Within r2SCAN+DMFT at 600 K with a fixed double counting, V2ScYGe2 in I4mm (double counting: fixed, bands: r2scan, kelvin: 600) is found to have a DMFT magnetic-ion character of the band-edge states (lesser of the two edge values, 0 if there is no gap or a broad band defines it) of 0.00 % and an electronic heat capacity coefficient by DMFT of 23.4 mJ/(mol K²).